PBE predicts that V<sub>2</sub>W<sub>3</sub>C [P4<sub>1</sub>32, cubic] has a magnetic moment of 0.00 μB per formula unit.